Simulation summary

crystal  symmetry  functional  result
Br2ILa  No. 63  r²SCAN+rVV10  E_hull 12 meV/atom; cohesive energy of the solid 4.27 eV per atom; calculated density 5.45 g/cm^3; formation enthalpy with spin-orbit coupling -2.105 eV per atom
thallium copper thorium selenide (Tl2Cu2ThSe4)  No. 12  r²SCAN + spin-orbit coupling  r2SCAN gap with SOC 1.10 eV